{"compound": "As1 Br5 Cs2", "space_group": "I4mm, No. 107", "method": "r2SCAN+rVV10", "cell volume (16 atoms) [Å³]": 609.9}
{"compound": "Al3 Ga1 Mo4 Zr4", "space_group": "Amm2, No. 38", "method": "DFT (r2SCAN)", "cell volume [Å³]": 434.4, "number of formula units Z": 2}
{"compound": "Co1 Ir5 Si3", "space_group": "I-4m2, No. 119", "method": "DFT-PBEsol", "cell volume (18 atoms) [Å³]": 255.7, "volume per atom [Å³]": 14.20}
{"compound": "Na", "space_group": "Im-3m", "method": "DFT-PBE", "cell volume [Å³]": 74.15, "number of atoms in the cell": 2}
{"compound": "D024 ThPd3", "method": "DFT (r2SCAN)", "cell volume (16 atoms) [Å³]": 296.2}
{"compound": "Hf4Au2Zn", "space_group": "I4/mmm", "method": "DFT (r2SCAN)", "cell volume (Z = 2) [Å³]": 272.0}
{"compound": "monoclinic Cu2SiS3", "method": "DFT (r2SCAN)", "cell volume (Z = 4) [Å³]": 417.6}
{"compound": "Mn6 Sc1 Si6", "space_group": "P6/mmm, No. 191", "method": "DFT (r2SCAN)", "cell volume [Å³]": 168.7, "number of formula units Z": 1}
{"compound": "O3 Sc1 Sr1", "space_group": "Pnma, No. 62", "method": "DFT-PBE", "cell volume [Å³]": 278.4, "number of formula units Z": 4}
{"compound": "Bi1 Ga2 In6", "space_group": "C2/m, No. 12", "method": "DFT (r2SCAN)", "cell volume (Z = 2) [Å³]": 466.0, "volume per atom [Å³]": 25.89}
{"compound": "Al1 Cu1 Ni1", "space_group": "Imm2, No. 44", "method": "DFT-PBE", "cell volume [Å³]": 73.17, "number of formula units Z": 2}
{"compound": "Ge1 Hf1 Te1", "space_group": "P4/nmm, No. 129", "method": "r2SCAN+rVV10", "cell volume (6 atoms) [Å³]": 126.9}
{"compound": "hexagonal lanthanum trihydroxide", "space_group": "P6_3/m, No. 176", "method": "r2SCAN+rVV10", "cell volume [Å³]": 140.1, "number of atoms in the cell": 14}
{"compound": "RuCo2", "space_group": "I4/mcm", "method": "DFT (r2SCAN)", "remark": "doubtful", "cell volume [Å³]": 156.6, "number of formula units Z": 4}
{"compound": "Fr2 I6 In1 Lu1", "space_group": "Fm-3m, No. 225", "method": "PET-MAD-S 1.6 (machine-learned potential)", "cell volume (Z = 4) [Å³]": 1985}
{"compound": "Ge1 Si1 Zr2", "space_group": "Pmn2_1, No. 31", "method": "r2SCAN+SOC", "cell volume [Å³]": 145.7, "number of atoms in the cell": 8, "volume per atom [Å³]": 18.21}
{"compound": "Hf1 N3 Ti1 Zr1", "space_group": "Fmm2, No. 42", "method": "DFT-PBEsol", "cell volume (Z = 4) [Å³]": 262.7}
{"compound": "Ba2 Bi1 Cl1", "space_group": "R-3m, No. 166", "method": "DFT (r2SCAN)", "cell volume (hexagonal axes) [Å³]": 490.6, "number of formula units Z": 3}
{"compound": "Ag1 C4 Cu1 N6", "space_group": "Amm2, No. 38", "method": "rev-vdW-DF2", "cell volume [Å³]": 661.1, "number of atoms in the cell": 48}
{"compound": "Fr4 S5 Sb2", "space_group": "P2/c, No. 13", "method": "r2SCAN+rVV10", "cell volume (Z = 2) [Å³]": 877.6}
{"compound": "cobalt monoboride (CoB)", "space_group": "Pnma, No. 62", "method": "PET-OMAD-S (machine-learned potential)", "cell volume [Å³]": 60.08, "number of atoms in the cell": 8}
{"compound": "Ga3 In2 P4 Sb1", "space_group": "R3m, No. 160", "method": "r2SCAN+SOC", "cell volume (hexagonal axes) [Å³]": 723.5, "number of formula units Z": 3, "volume per atom [Å³]": 24.12}
{"compound": "Co2 Fe1 O6 Ta1", "space_group": "R3, No. 146", "method": "r2SCAN+U", "cell volume (hexagonal axes, Z = 3) [Å³]": 320.4, "volume per atom [Å³]": 10.68}
{"compound": "RbY2TlS4", "space_group": "P-6m2", "method": "DFT-PBEsol", "cell volume [Å³]": 205.5, "number of atoms in the cell": 8, "volume per atom [Å³]": 25.69}
{"compound": "Th3C2As", "space_group": "P63/mmc", "method": "DFT (r2SCAN)", "cell volume (Z = 2) [Å³]": 264.7, "volume per atom [Å³]": 22.06}
{"compound": "K4SbNbO6", "space_group": "P3", "method": "DFT (r2SCAN)", "cell volume (12 atoms) [Å³]": 207.7}
{"compound": "Nd2(XeF2)5(AsF6)6", "space_group": "C2/m", "method": "r2SCAN+rVV10", "cell volume [Å³]": 1930, "number of atoms in the cell": 118, "volume per atom [Å³]": 16.36}
{"compound": "Ga1 N2 Ta1", "space_group": "P3m1, No. 156", "method": "DFT-PBEsol", "cell volume [Å³]": 49.09, "number of atoms in the cell": 4}
{"compound": "SmPt4In", "space_group": "F-43m", "method": "DFT (r2SCAN)", "cell volume (24 atoms) [Å³]": 443.0}
{"compound": "Co2 Cu3 Pt1", "space_group": "P-6m2, No. 187", "method": "DFT-PBEsol", "cell volume [Å³]": 71.80, "number of atoms in the cell": 6}
{"compound": "Co3 Nb3 Pt2", "space_group": "Pmm2, No. 25", "method": "DFT-PBEsol", "cell volume [Å³]": 115.0, "number of formula units Z": 1}
{"compound": "Ag1 F6 Hg2 Sb1", "space_group": "P-31m, No. 162", "method": "r2SCAN+rVV10", "cell volume [Å³]": 156.4, "number of formula units Z": 1, "volume per atom [Å³]": 15.64}